We ran HSE06 hybrid DFT on Re2O13S2 in #57 and found that its calculated layer band gap is 3.72 eV.
When ZrNI in #166 is calculated with r2SCAN+rVV10, the calculated layer band gap is 1.02 eV, the calculated layer least direct gap is 2.17 eV and the calculated layer band gap with spin-orbit coupling is 0.64 eV.
We ran HSE06 hybrid DFT on RbB5O6(OH)4·2H2O in #41 and found that its calculated layer band gap is 6.76 eV.
When Mg3Cu2Cl8 in #12 is calculated with HSE06 hybrid DFT, the calculated layer band gap is 4.89 eV.
We ran HSE06 hybrid DFT on RaAu2F12 in P-4m2 and found that its calculated layer band gap is 4.46 eV.
We ran r2SCAN+rVV10 on Rh2PdTe6 in #162 and found that its calculated layer band gap is 0.00 eV.
We ran HSE06 hybrid DFT on InGeSe in R-3m and found that its calculated layer band gap is 1.53 eV.
We ran HSE06 hybrid DFT on Sn2TeSe3 in #31 and found that its calculated layer band gap is 0.55 eV.
When ScSb2S4Br in #12 is calculated with r2SCAN+rVV10, the calculated layer band gap is 1.82 eV, the calculated layer least direct gap is 1.82 eV and the calculated layer band gap with spin-orbit coupling is 1.76 eV.
When Sn2O3 in #12 is calculated with HSE06 hybrid DFT, the calculated layer band gap is 2.86 eV.
When ZnHPO4·H2O in #2 is calculated with HSE06 hybrid DFT, the calculated layer band gap is 6.07 eV.
When RuTe2 in #12 is calculated with HSE06 hybrid DFT, the calculated layer band gap is 1.25 eV.
We ran HSE06 hybrid DFT on Bi2BaO4 in #12 and found that its calculated layer band gap is 4.41 eV.
When ZnC2S2O6F6 in #148 is calculated with HSE06 hybrid DFT, the calculated layer band gap is 8.13 eV.
We ran HSE06 hybrid DFT on YPSe3S in #2 and found that its calculated layer band gap is 2.66 eV.
When VKOBr4 in #5 is calculated with r2SCAN+rVV10, the calculated layer band gap is 0.88 eV and the calculated layer least direct gap is 0.97 eV.